First-principles data

Task: estimate the r²SCAN result for rhombohedral Ho₃Tm₅N₈ (holmium thulium nitride) in R3̄m, no. 166 (remark: 4f levels left out).
Answer: E_above_hull 4 meV per atom and D_calc 10.84 g/cm3

Q: What does r²SCAN+rVV10 give for YInTe2 in Amm2?
A: The E_above_hull is 38 meV per atom, the cohesive energy (E_coh) is 4.12 eV atom⁻¹, the D_calc is 6.68 g/cm3 and the DFT+SOC formation energy is -1.118 eV atom⁻¹.

Task: estimate the r²SCAN result for cubic ordered K₀.₈₇₅Li₀.₁₂₅Si in Pa3̄, no. 205.
Answer: E_above_hull 0.0 meV per atom, cohesive energy (E_coh) 2.98 eV atom⁻¹ and D_calc 1.72 g/cm3

Q: What does r²SCAN+rVV10 give for triclinic C₆H₈N₃O₉PPb in P1̄, no. 2?
A: The E_above_hull is 441 meV per atom, the cohesive energy (E_coh) is 4.58 eV atom⁻¹, the D_calc is 2.83 g/cm3 and the DFT+SOC formation energy is -0.584 eV atom⁻¹.

Q: What does r²SCAN give for monoclinic BaSr₂Sn₃O₉ (barium strontium tin oxide) in C2, no. 5?
A: The E_above_hull is 11 meV per atom, the cohesive energy (E_coh) is 5.20 eV atom⁻¹, the D_calc is 6.63 g/cm3 and the DFT+SOC formation energy is -2.459 eV atom⁻¹.

Q: What does r²SCAN give for monoclinic LiSrPuO₅ (lithium strontium plutonium oxide) in C2/c, no. 15?
A: The E_above_hull is 22 meV per atom, the cohesive energy (E_coh) is 5.27 eV atom⁻¹, the D_calc is 5.85 g/cm3 and the DFT+SOC formation energy is -2.744 eV atom⁻¹.

Q: What does r²SCAN give for cubic Cs₂KGaF₆ (cesium potassium gallium fluoride) in Fm3̄m, no. 225?
A: The E_above_hull is 0.0 meV per atom, the cohesive energy (E_coh) is 4.12 eV atom⁻¹ and the D_calc is 4.49 g/cm3.

Q: What does r²SCAN give for monoclinic AuSbOSe in P2₁, no. 4?
A: The E_above_hull is 104 meV per atom, the cohesive energy (E_coh) is 3.41 eV atom⁻¹, the D_calc is 6.69 g/cm3 and the DFT+SOC formation energy is -0.554 eV atom⁻¹.

Q: What does r²SCAN+rVV10 give for monoclinic K₃PuSb₂Se₆ in C2/m, no. 12?
A: The E_above_hull is 15 meV per atom, the cohesive energy (E_coh) is 3.50 eV atom⁻¹, the D_calc is 5.10 g/cm3 and the DFT+SOC formation energy is -1.127 eV atom⁻¹.

Task: estimate the r²SCAN result for BiZnF5 in P21/c.
Answer: E_above_hull 63 meV per atom, cohesive energy (E_coh) 3.70 eV atom⁻¹, D_calc 6.17 g/cm3 and DFT+SOC formation energy -2.458 eV atom⁻¹

Task: estimate the r²SCAN+U result for triclinic Li₃Co₉O₁₆ (lithium cobalt oxide) in P1, no. 1.
Answer: E_above_hull 18 meV per atom and D_calc 5.23 g/cm3

Q: What does r²SCAN give for NaSr2IO6 in P21/c?
A: The E_above_hull is 0.0 meV per atom, the cohesive energy (E_coh) is 4.28 eV atom⁻¹, the D_calc is 5.14 g/cm3 and the DFT+SOC formation energy is -1.978 eV atom⁻¹.

Q: What does r²SCAN give for tetragonal calcium copper tetrasilicate (CaCuSi₄O₁₀) in P4/ncc, no. 130?
A: The E_above_hull is 12 meV per atom, the cohesive energy (E_coh) is 6.12 eV atom⁻¹ and the D_calc is 3.09 g/cm3.
Experimentally, CaCuSi4O10 (P4/ncc) has a density of 3.09 g/cm³ (cuprorivaite, synthetic, from X-ray cell).

Q: What does r²SCAN+U give for monoclinic BaMn₂Si₂O₇ in C2/c, no. 15?
A: The E_above_hull is 0.0 meV per atom and the D_calc is 4.15 g/cm3.

Q: What does r²SCAN give for orthorhombic CuCNH₂S₂ in P2₁2₁2₁, no. 19?
A: The E_above_hull is 93 meV per atom, the cohesive energy (E_coh) is 3.98 eV atom⁻¹ and the D_calc is 2.76 g/cm3.

Task: estimate the r²SCAN+rVV10 result for triclinic C₁₄H₁₄CuN₈O₁₂ in P1̄, no. 2.
Answer: E_above_hull 437 meV per atom, cohesive energy (E_coh) 4.71 eV atom⁻¹ and D_calc 1.98 g/cm3